First-principles data

| Crystal | Symmetry | Method | Result |
|---|---|---|---|
| PbPtF$_6$ (lead platinum fluoride) | R$\bar{3}$m, No. 166 | r2SCAN shifted to the HSE06 gap + spin-orbit coupling | index of refraction at 589 nm for light polarized perpendicular to the c-axis 1.82; refractive index at 589 nm for light polarized along c 1.90 |
| RbK2BiCl6 | R3 | r2SCAN+rVV10 shifted to the HSE06 gap | index of refraction at 589 nm for light polarized perpendicular to the c-axis 1.75; refractive index at 589 nm for light polarized along c 1.74 |
| Tm2GeI2 | R-3m | r2SCAN+rVV10 shifted to the HSE06 gap | index of refraction at 589 nm for light polarized perpendicular to the c-axis 2.71; refractive index at 589 nm for light polarized along c 3.17 |
| Ca$_3$TaN$_3$ (calcium tantalum nitride) | Cmcm, No. 63 | r2SCAN shifted to the HSE06 gap | a-axis refractive index at 589 nm 2.66; n (E ∥ b, λ = 589 nm) 2.62; refractive index at 589 nm for light polarized along c 1.13 |